Simulation summary

crystal & space group & theory & result \\
\hline
Y$_{4}$Zn & C2/m, No. 12 & r²SCAN & G-modulus 24.4 GPa; Young's modulus E 61.9 GPa; ν 0.27; theoretical density 4.78 g/cm^3; B 44.2 GPa; A^U 2.3 \\
BaCa$_{2}$Te$_{3}$ & P$\bar{3}$m1, No. 164 & r2SCAN+rVV10 & G-modulus 23.3 GPa; Young's modulus E 58.0 GPa; ν 0.25; theoretical density 4.69 g/cm^3; B 38.1 GPa; A^U 0.84 \\
Ba$_{3}$SrMg & C2/m, No. 12 & r²SCAN & G-modulus 6.1 GPa; Young's modulus E 15.3 GPa; ν 0.25; theoretical density 3.18 g/cm^3; B 10.4 GPa; A^U 1.6 \\
chervetite (Pb$_{2}$V$_{2}$O$_{7}$) & - & r2SCAN+U+rVV10 & G-modulus 23 GPa; Young's modulus E 60 GPa \\
PdSe & P4$_{2}$/m, No. 84 & r²SCAN & G-modulus 25 GPa; Young's modulus E 69 GPa \\
ZrPdAgIn & F$\bar{4}$3m, No. 216 & r²SCAN & G-modulus 31.7 GPa; Young's modulus E 88.1 GPa; ν 0.39; theoretical density 9.45 g/cm^3; B 134 GPa; A^U 7.2 \\
Rh$_{3}$PtGe$_{4}$ & Pm, No. 6 & r²SCAN & G-modulus 76.5 GPa; Young's modulus E 200 GPa; ν 0.31; theoretical density 10.7 g/cm^3; B 171 GPa; A^U 0.48 \\
ordered SnTe$_{0.5}$Se$_{0.5}$ & Pmc2$_{1}$, No. 26 & r2SCAN+rVV10 & G-modulus 17.9 GPa; Young's modulus E 44.2 GPa; ν 0.24; theoretical density 6.17 g/cm^3; B 26.8 GPa; A^U 1.7 \\